crystal  space group  theory  computed band-gap energy [eV]
LiCaF3  R3c  PBE0  10.23